Simulation summary

At the r2SCAN with HSE06 band edges level, a vacancy on the O sublattice in ZnTi(BO3)2 (space group P2_1/c, #14) (site 4e at 0.06 0.67 0.9) (remark: further charges may be stable) shows an E_ZPL (hole capture, initial charge +1) of 3.46 eV, a relaxation energy for hole capture in charge state +1 of 0.57 eV, an avg. phonon energy (h⁺ capture at q = +1) of 99 meV, a Huang–Rhys factor S (lower bound, hole capture, q = +1) of 5.8, a classical barrier for nonradiative hole capture in charge state +1 of 3.63 eV and a free-to-bound emission peak (radiative hole capture, initial q = +1) of 2.88 eV.
At the r2SCAN with HSE06 band edges level, a Mn substitutional on Cd in cadmium pyroborate (Cd2B2O5) (space group P-1, #2) (site 2i at 0.25 0.78 0.63) shows an E_ZPL (hole capture, initial charge 0) of 2.29 eV.
According to r2SCAN+rVV10 with HSE06 band edges, a F substitutional on Se in ordered MgTe0.5Se0.5 (space group I-42d, #122) has an E_ZPL (hole capture, initial charge 0) of 2.30 eV, a relaxation energy for hole capture in charge state 0 of 1.21 eV, an avg. phonon energy (h⁺ capture at q = 0) of 22 meV, a Huang–Rhys factor S (lower bound, hole capture, q = 0) of 55.2, a classical barrier for nonradiative hole capture in charge state 0 of 0.25 eV and a free-to-bound emission peak (radiative hole capture, initial q = 0) of 1.09 eV.
According to r2SCAN+rVV10 with HSE06 band edges, a F substitutional on Se in Rb2Pd3Se4 (space group Fddd, #70) has a zero-phonon transition energy for electron capture by the q = +1 defect of 0.92 eV, a lattice relaxation energy for electron capture by the +1 charge state of 0.28 eV, an avg. phonon energy (e⁻ capture at q = +1) of 12 meV, a lower bound to the Huang-Rhys S factor for electron capture at a centre in charge state +1 of 22.8, a classical electron capture barrier for charge state +1 of 0.38 eV and an emission peak energy for radiative electron capture in charge state +1 of 0.65 eV.
According to r2SCAN+rVV10 with HSE06 band edges, a native Te interstitial in defect chalcopyrite CdAl2Te4 (remark: further charges may be stable) has a zero-phonon transition energy for electron capture by the q = +1 defect of 1.88 eV, a lattice relaxation energy for electron capture by the +1 charge state of 0.39 eV, an avg. phonon energy (e⁻ capture at q = +1) of 18 meV, a lower bound to the Huang-Rhys S factor for electron capture at a centre in charge state +1 of 21.4, a classical electron capture barrier for charge state +1 of 1.43 eV and an emission peak energy for radiative electron capture in charge state +1 of 1.49 eV.
At the r2SCAN+rVV10 with HSE06 band edges level, an O substitutional on Sb in ordered Ga0.8Al0.2Sb (space group R3m, #160) (site 3a at 0 0 0.85) shows a zero-phonon transition energy for electron capture by the q = +1 defect of 0.59 eV, a lattice relaxation energy for electron capture by the +1 charge state of 0.16 eV, an avg. phonon energy (e⁻ capture at q = +1) of 13 meV, a lower bound to the Huang-Rhys S factor for electron capture at a centre in charge state +1 of 12.3, a classical electron capture barrier for charge state +1 of 0.28 eV and an emission peak energy for radiative electron capture in charge state +1 of 0.43 eV.
According to r2SCAN with HSE06 band edges, a N substitutional on O in CNAS (Ca3Al3NbSi2O14) (site 6g at 0.09 0.23 0.76) has a zero-phonon transition energy for electron capture by the q = 0 defect of 3.36 eV, a lattice relaxation energy for electron capture by the 0 charge state of 1.58 eV, an avg. phonon energy (e⁻ capture at q = 0) of 66 meV, a lower bound to the Huang-Rhys S factor for electron capture at a centre in charge state 0 of 23.9, a classical electron capture barrier for charge state 0 of 0.50 eV and an emission peak energy for radiative electron capture in charge state 0 of 1.78 eV.
At the r2SCAN+rVV10 with HSE06 band edges level, a Mg substitutional on Cu in sulvanite Cu3NbTe4 (space group P-43m, #215) (remark: further charges may be stable) shows an E_ZPL (hole capture, initial charge 0) of 1.02 eV, a relaxation energy for hole capture in charge state 0 of 0.03 eV, a free-to-bound emission peak (radiative hole capture, initial q = 0) of 0.99 eV and a spectral width of the emission at T = 300 K (h⁺ capture, initial q = 0) of 0.10 eV.
According to r2SCAN with HSE06 band edges, a native Ga interstitial in gallium orthovanadate (GaVO4) (space group Cmcm, #63) has an E_ZPL (hole capture, initial charge +1) of 3.04 eV, a relaxation energy for hole capture in charge state +1 of 0.73 eV, an avg. phonon energy (h⁺ capture at q = +1) of 72 meV, a Huang–Rhys factor S (lower bound, hole capture, q = +1) of 10.1, a classical barrier for nonradiative hole capture in charge state +1 of 1.83 eV and a free-to-bound emission peak (radiative hole capture, initial q = +1) of 2.31 eV.
At the r2SCAN with HSE06 band edges level, a Sm substitutional on Te in zincospiroffite (Zn2Te3O8) (site 8f at 0.14 0.2 0.05) (remark: further charges may be stable) shows a zero-phonon transition energy for electron capture by the q = 0 defect of 3.38 eV, a lattice relaxation energy for electron capture by the 0 charge state of 1.10 eV, an avg. phonon energy (e⁻ capture at q = 0) of 41 meV, a lower bound to the Huang-Rhys S factor for electron capture at a centre in charge state 0 of 27.2, a classical electron capture barrier for charge state 0 of 1.17 eV and an emission peak energy for radiative electron capture in charge state 0 of 2.27 eV.
According to r2SCAN with HSE06 band edges, Zr on Lu's site in scheelite LuNbO4 (space group I41/a) (remark: further charges may be stable) has an E_ZPL (hole capture, initial charge 0) of 4.38 eV, a relaxation energy for hole capture in charge state 0 of 0.84 eV, an avg. phonon energy (h⁺ capture at q = 0) of 77 meV, a Huang–Rhys factor S (lower bound, hole capture, q = 0) of 10.9, a classical barrier for nonradiative hole capture in charge state 0 of 3.75 eV and a free-to-bound emission peak (radiative hole capture, initial q = 0) of 3.54 eV.
According to r2SCAN with HSE06 band edges, a P interstitial in c-diindium trioxide (remark: further charges may be stable) has an E_ZPL (hole capture, initial charge +3) of 1.90 eV and a relaxation energy for hole capture in charge state +3 of 2.14 eV.
According to r2SCAN with HSE06 band edges, Ge on Hf's site in HfGe2O6 (space group C2/c) has an E_ZPL (hole capture, initial charge -2) of 4.80 eV, a relaxation energy for hole capture in charge state -2 of 1.29 eV, an avg. phonon energy (h⁺ capture at q = -2) of 59 meV, a Huang–Rhys factor S (lower bound, hole capture, q = -2) of 22.0, a classical barrier for nonradiative hole capture in charge state -2 of 2.38 eV and a free-to-bound emission peak (radiative hole capture, initial q = -2) of 3.51 eV.
According to r2SCAN+rVV10 with HSE06 band edges, a N substitutional on Se in TeSe (space group P1, #1) (site 1a at 0.73 0.77 0.84) has a zero-phonon transition energy for electron capture by the q = 0 defect of 0.72 eV, a lattice relaxation energy for electron capture by the 0 charge state of 0.27 eV, an avg. phonon energy (e⁻ capture at q = 0) of 28 meV, a lower bound to the Huang-Rhys S factor for electron capture at a centre in charge state 0 of 9.6, a classical electron capture barrier for charge state 0 of 0.19 eV and an emission peak energy for radiative electron capture in charge state 0 of 0.45 eV.
At the r2SCAN+rVV10 with HSE06 band edges level, V on Sn's site in Ag2CdSnSe3S (space group Cm) shows a zero-phonon transition energy for electron capture by the q = +1 defect of 0.55 eV, a lattice relaxation energy for electron capture by the +1 charge state of 0.19 eV, an avg. phonon energy (e⁻ capture at q = +1) of 29 meV, a lower bound to the Huang-Rhys S factor for electron capture at a centre in charge state +1 of 6.6, a classical electron capture barrier for charge state +1 of 0.17 eV and an emission peak energy for radiative electron capture in charge state +1 of 0.36 eV.
According to HSE06, La on Hf's site in HfO2 (space group Pca21) has a zero-phonon transition energy for electron capture by the q = 0 defect of 5.36 eV, a lattice relaxation energy for electron capture by the 0 charge state of 1.49 eV, an avg. phonon energy (e⁻ capture at q = 0) of 71 meV, a lower bound to the Huang-Rhys S factor for electron capture at a centre in charge state 0 of 21.0, a classical electron capture barrier for charge state 0 of 2.52 eV and an emission peak energy for radiative electron capture in charge state 0 of 3.87 eV.